Calculated properties

| Formula | Space group | expt. | Functional | Remark | Result |
|---|---|---|---|---|---|
| hexagonal Ga2S3 | P61 | Ga2S3 (β, monoclinic, Cc): size of the birefringence 0.0239 (single crystal); Ga2S3 (γ, F-43m): electronic permittivity 5.8 (298 K, infrared reflectivity) | HSE06 | - | clamped-ion dielectric permittivity ε(∞) 5.23; refractive index 2.29; Δn 0.033; optical reflectivity at photon energies below E_g 0.153; optical polarizability 15.3 Å³ per formula unit |
| TiZr₂Pb₃O₉ | Cm, No. 8 | - | HSE06 | - | clamped-ion dielectric permittivity ε(∞) 5.34; refractive index 2.31; Δn 0.059; optical reflectivity at photon energies below E_g 0.157; optical polarizability 29.7 Å³ per formula unit |
| Fe(C3H6O)2(SCN)2 | P-1 | - | HSE06 | - | clamped-ion dielectric permittivity ε(∞) 2.80; refractive index 1.67; Δn 0.296; optical reflectivity at photon energies below E_g 0.064; optical polarizability 26.6 Å³ per formula unit |
| MnSr₂As₂ | Ibam, No. 72 | - | r2SCAN+rVV10 and PBEsol+U | - | clamped-ion dielectric permittivity ε(∞) 9.36; lattice contribution to the permittivity ε_latt 7.01; refractive index 3.06; Δn 0.224; optical reflectivity at photon energies below E_g 0.257; optical polarizability 23.6 Å³ per formula unit |
| K3V(O2)4 | I-42m | - | HSE06 | - | clamped-ion dielectric permittivity ε(∞) 2.70; refractive index 1.64; Δn 0.026; optical reflectivity at photon energies below E_g 0.059; optical polarizability 14.7 Å³ per formula unit |
| FeKS₂ | C2/c, No. 15 | - | HSE06 | - | clamped-ion dielectric permittivity ε(∞) 4.51; refractive index 2.12; Δn 0.525; optical reflectivity at photon energies below E_g 0.129; optical polarizability 12.9 Å³ per formula unit |
| SnF4 | I4/mmm | - | HSE06 | - | clamped-ion dielectric permittivity ε(∞) 2.29; refractive index 1.51; Δn 0.009; optical reflectivity at photon energies below E_g 0.042; optical polarizability 4.55 Å³ per formula unit |
| K₃SiTe₃ | C2/m, No. 12 | - | r2SCAN and r2SCAN+rVV10 | - | clamped-ion dielectric permittivity ε(∞) 4.56; lattice contribution to the permittivity ε_latt 3.32; refractive index 2.13; Δn 0.089; optical reflectivity at photon energies below E_g 0.131; optical polarizability 33.2 Å³ per formula unit |
| Sn₂MgLi₂Te₄ | R3̄m, No. 166 | - | r2SCAN | - | clamped-ion dielectric permittivity ε(∞) 12.02 |
| AgAsSeS | Pm, No. 6 | - | HSE06 | - | clamped-ion dielectric permittivity ε(∞) 16.7; refractive index 4.08; Δn 1.857; optical reflectivity at photon energies below E_g 0.368; optical polarizability 17.8 Å³ per formula unit |
| IrYLaO₆ | P3̄1c, No. 163 | - | r2SCAN and HSE06 | - | clamped-ion dielectric permittivity ε(∞) 5.21; refractive index 2.28; Δn 0.148; optical reflectivity at photon energies below E_g 0.153; optical polarizability 18.5 Å³ per formula unit; highest polar longitudinal optical phonon frequency 706 1/cm |
| Mg₄SiS₆ | Cc, No. 9 | - | r2SCAN | - | clamped-ion dielectric permittivity ε(∞) 4.22; lattice contribution to the permittivity ε_latt 5.60; refractive index 2.05; Δn 0.031; optical reflectivity at photon energies below E_g 0.119; optical polarizability 29.4 Å³ per formula unit |
| Ag₂BaGeTe₃S | P1, No. 1 | - | HSE06 | - | clamped-ion dielectric permittivity ε(∞) 7.74; refractive index 2.78; Δn 0.232; optical reflectivity at photon energies below E_g 0.222; optical polarizability 39.4 Å³ per formula unit |
| tetragonal TiMg₂O₄ | - | TiMg2O4 (cubic, Fd-3m): refractive index 1.959 (at 589 nm) | HSE06 | - | clamped-ion dielectric permittivity ε(∞) 3.58; refractive index 1.89; Δn 0.018; optical reflectivity at photon energies below E_g 0.095; optical polarizability 8.28 Å³ per formula unit |
| MnPO₄·H₂O | C2/c, No. 15 | - | r2SCAN+U and HSE06 | - | clamped-ion dielectric permittivity ε(∞) 3.15; lattice contribution to the permittivity ε_latt 4.12; refractive index 1.77; Δn 0.181; optical reflectivity at photon energies below E_g 0.078; optical polarizability 8.88 Å³ per formula unit |
| ZnAu2O4 | I41/a | - | HSE06 | - | clamped-ion dielectric permittivity ε(∞) 6.68; refractive index 2.58; Δn 0.263; optical reflectivity at photon energies below E_g 0.195; optical polarizability 13.1 Å³ per formula unit |
| Ga₅CuS₈ | C2, No. 5 | - | HSE06 | - | clamped-ion dielectric permittivity ε(∞) 5.69; refractive index 2.38; Δn 0.015; optical reflectivity at photon energies below E_g 0.167; optical polarizability 42.1 Å³ per formula unit |
| TiCuBaS₃ | Cmcm, No. 63 | - | r2SCAN and HSE06 | - | clamped-ion dielectric permittivity ε(∞) 7.00; lattice contribution to the permittivity ε_latt 12.0; refractive index 2.65; Δn 0.393; optical reflectivity at photon energies below E_g 0.204; optical polarizability 19.6 Å³ per formula unit |
| ScBiCa₂O₆ | P2₁/c, No. 14 | - | r2SCAN | - | clamped-ion dielectric permittivity ε(∞) 4.44; lowest optical phonon frequency at Γ 86 1/cm; ω_max(Γ) with LO–TO splitting 686 1/cm; mean polar phonon frequency 157 1/cm |
| CaSeO₄ | Cmce, No. 64 | - | HSE06 | - | clamped-ion dielectric permittivity ε(∞) 2.74; refractive index 1.66; Δn 0.074; optical reflectivity at photon energies below E_g 0.061; optical polarizability 7.26 Å³ per formula unit |
| RhScBa₃O₆ | R3̄c, No. 167 | - | r2SCAN | - | clamped-ion dielectric permittivity ε(∞) 4.85; lattice contribution to the permittivity ε_latt 10.2; refractive index 2.20; Δn 0.188; optical reflectivity at photon energies below E_g 0.141; optical polarizability 22.7 Å³ per formula unit |
| MoSi₂O₆ | C2/c, No. 15 | - | r2SCAN+U and HSE06 | has imaginary modes | clamped-ion dielectric permittivity ε(∞) 3.33; refractive index 1.83; Δn 0.033; optical reflectivity at photon energies below E_g 0.085; optical polarizability 11.5 Å³ per formula unit; highest polar longitudinal optical phonon frequency 1213 1/cm |
| Hf₃O₃N₂ | Cm, No. 8 | - | HSE06 | - | clamped-ion dielectric permittivity ε(∞) 4.71; refractive index 2.17; Δn 0.193; optical reflectivity at photon energies below E_g 0.136; optical polarizability 14.7 Å³ per formula unit |
| PbCsPS₄ | Pnma, No. 62 | - | HSE06 | - | clamped-ion dielectric permittivity ε(∞) 4.79; refractive index 2.19; Δn 0.298; optical reflectivity at photon energies below E_g 0.139; optical polarizability 25.7 Å³ per formula unit |
| FeCuLuBaO₅ | P4mm, No. 99 | - | r2SCAN+U and HSE06 | - | clamped-ion dielectric permittivity ε(∞) 4.73; lattice contribution to the permittivity ε_latt 13.1; refractive index 2.17; Δn 0.150; optical reflectivity at photon energies below E_g 0.137; optical polarizability 15.1 Å³ per formula unit |
| grumiplucite (HgBi₂S₄) | - | - | r2SCAN and r2SCAN+rVV10 | - | clamped-ion dielectric permittivity ε(∞) 10.0; lattice contribution to the permittivity ε_latt 34.9; refractive index 3.16; Δn 0.285; optical reflectivity at photon energies below E_g 0.270; optical polarizability 31.8 Å³ per formula unit |
| P-MoCu₂S₄ | - | - | HSE06 | - | clamped-ion dielectric permittivity ε(∞) 5.79; refractive index 2.41; Δn 0.435; optical reflectivity at photon energies below E_g 0.170; optical polarizability 21.8 Å³ per formula unit |
| TaLi₃O₄ | C2/m, No. 12 | - | r2SCAN | - | clamped-ion dielectric permittivity ε(∞) 3.72; lattice contribution to the permittivity ε_latt 31.8; refractive index 1.93; Δn 0.292; optical reflectivity at photon energies below E_g 0.100; optical polarizability 8.45 Å³ per formula unit |
| SrCu₂B₂O₆ | I4̄2m, No. 121 | - | r2SCAN and HSE06 | - | clamped-ion dielectric permittivity ε(∞) 3.02; lattice contribution to the permittivity ε_latt 3.64; refractive index 1.74; Δn 0.238; optical reflectivity at photon energies below E_g 0.073; optical polarizability 13.0 Å³ per formula unit |
| ZnMgO₂ | P3m1, No. 156 | - | HSE06 | - | clamped-ion dielectric permittivity ε(∞) 3.19; refractive index 1.79; Δn 0.001; optical reflectivity at photon energies below E_g 0.080; optical polarizability 4.76 Å³ per formula unit |
| Sc2TeO6 | P321 | - | r2SCANh | - | clamped-ion dielectric permittivity ε(∞) 3.82; lowest optical phonon frequency at Γ 119 1/cm; ω_max(Γ) with LO–TO splitting 815 1/cm |
| C₂H₃KN₈O₂ | P1̄, No. 2 | - | HSE06 | - | clamped-ion dielectric permittivity ε(∞) 2.79; refractive index 1.67; Δn 0.465; optical reflectivity at photon energies below E_g 0.063; optical polarizability 15.1 Å³ per formula unit |